PBEsol+DMFT at 600 K with no U on the anions run on MnGaSnO₅ (Pnnm) finished: DMFT absorption onset (α = 5 μm⁻¹) in the insulating state = 3.0 eV, DMFT absorption coefficient at 633 nm = 1.0 per μm, DMFT-calculated reflectivity R at λ = 633 nm = 13 %, calculated paramagnetic bandgap E_g in the dynamical mean-field theory optics calculation = 1.3 eV, solar-weighted absorptance of the 200-nm-thick insulator film from dynamical mean-field theory = 23 %